First-principles data

O6Pb2ScV [#123] by DFT-r2SCAN => volume of the conventional unit cell (10 atoms) 126.5 Å³
CaAl2Ge2 [P-3m1] by DFT-PBEsol => unit cell volume (5 atoms) 106.5 Å³, volume per atom 21.30 Å³
VPd2Ag [P4/mmm] by DFT (LDA) => conventional cell volume 56.76 Å³, number of atoms in the cell 4, volume per atom 14.19 Å³
Al6FeHfOs2Ti2 [#44] by DFT-PBEsol => cell volume 343.5 Å³, number of formula units Z 2, volume per atom 14.31 Å³
Be3HgTe6Zn2 [#156] by DFT-PBEsol => volume of the unit cell 310.8 Å³, number of atoms in the cell 12
LaAgZn [P-6m2] by PET-MAD-S 1.6 (machine-learned potential) => unit-cell volume 70.58 Å³, number of atoms in the cell 3, volume per atom 23.53 Å³
AsCaClSr [#47] by PET-OMat-S (machine-learned potential) => cell volume V (Z = 1) 116.0 Å³
Na4SSe [#123] by DFT-r2SCAN => unit cell volume 144.9 Å³, number of formula units Z 1
InN5Sc3Y [#160] by MS1 => cell volume V (hexagonal axes) 372.7 Å³, number of formula units Z 3
S2SbV [#15] by DFT-r2SCAN => cell volume (16 atoms) 332.2 Å³
Ge3Pb5 [#215] by DFT-PBEsol => volume of the unit cell 270.6 Å³, number of atoms in the cell 8
CaCl6Cs2Cu [#139] by r²SCAN+rVV10 => unit-cell volume 545.2 Å³, number of formula units Z 2
ZnGe [Cmc21] by DFT (LDA) => unit cell volume 152.6 Å³, number of formula units Z 4
MoPd2 [I4/mmm] by DFT-PBEsol => unit cell volume 87.77 Å³, number of formula units Z 2
Sn3Si [I-42d] by DFT-r2SCAN => unit cell volume 494.9 Å³, number of formula units Z 4
Ga2HfN2Ta3 [#156] by DFT-r2SCAN => cell volume V 112.1 Å³, number of atoms in the cell 8